First-principles data

- D024 TiPd3: r²SCAN phonon energy at 50% accumulation of the 77 K electrical resistivity 18 meV
- lanthanum ruthenium rhodium silicide La2Ru3RhSi4 (P-4m2): r²SCAN phonon energy at 50% accumulation of the 77 K electrical resistivity 13 meV
- ZrPtAl (P-62m): PBEsol+SOC phonon energy at 50% accumulation of the 77 K electrical resistivity 8.5 meV
- TmCu2Ge2 (I4/mmm): r²SCAN phonon energy at 50% accumulation of the 77 K electrical resistivity 10 meV